Computed values

## AlInZr4 [P-6m2, No. 187]
r2SCAN results
lowest zone-center optical phonon frequency (negative if imaginary): 82.06 cm^-1

## In3Mg [I4/mmm, No. 139]
HISS results
lowest zone-center optical phonon frequency (negative if imaginary): 70.82 cm^-1